Calculations on IrPdSi2 (Pmc21) with r²SCAN yield a Pd-site Vzz of 5.60 ×10²¹ V/m², an asymmetry parameter of the electric field gradient at Pd of 0.30, a modulus of the palladium nuclear quadrupole coupling e²Qq/h of 89.3 MHz and a highest NQR transition frequency for Pd of 26.3 MHz.
Calculations on ZrS3 (Cmcm) with r²SCAN+rVV10 yield a Zr-site Vzz of 1.11 ×10²¹ V/m², an asymmetry parameter of the electric field gradient at Zr of 0.11, a modulus of the zirconium nuclear quadrupole coupling e²Qq/h of 4.70 MHz and a highest NQR transition frequency for Zr of 1.41 MHz.
With r²SCAN, we obtain for AgPaS3 (Pmc21) an Ag-site Vzz of 3.27 ×10²¹ V/m² and an asymmetry parameter of the electric field gradient at Ag of 0.63.
Calculations on Ba3AgN (P63/mmc) with r²SCAN+rVV10 yield a Ba-site Vzz of 9.91 ×10²¹ V/m², an asymmetry parameter of the electric field gradient at Ba of 0.29, a modulus of the barium nuclear quadrupole coupling e²Qq/h of 56.6 MHz, a highest NQR transition frequency for Ba of 28.7 MHz, an Ag-site Vzz of 5.74 ×10²¹ V/m² and an asymmetry parameter of the electric field gradient at Ag of 0.00.